{"formula": "monoclinic Lu2WO6", "sg": "P2/c", "xc": "r2SCAN", "electron Frohlich coupling": 4.60, "electron polaron binding [meV]": 333, "mean longitudinal polar phonon [meV]": 68}
{"formula": "orthorhombic BaSrSn", "sg": "Pnma", "xc": "r2SCAN", "electron Frohlich coupling": 0.480, "electron polaron binding [meV]": 6.4, "electron polaron mass [m_e]": 0.18, "hole Frohlich coupling": 0.581, "hole polaron binding [meV]": 7.8, "hole polaron mass [m_e]": 0.23}
{"formula": "CdCl2-type CdBr2", "sg": "R-3m", "xc": "r2SCAN+rVV10 and r2SCAN", "electron Frohlich coupling": 1.65, "electron polaron binding [meV]": 35, "electron polaron mass [m_e]": 0.38, "mean longitudinal polar phonon [meV]": 20}
{"formula": "monoclinic GeAs", "xc": "r2SCAN+rVV10 and r2SCAN", "electron Frohlich coupling": 0.038, "electron polaron binding [meV]": 0.92, "electron polaron mass [m_e]": 0.12, "hole Frohlich coupling": 0.080, "hole polaron binding [meV]": 2.0, "hole polaron mass [m_e]": 0.32}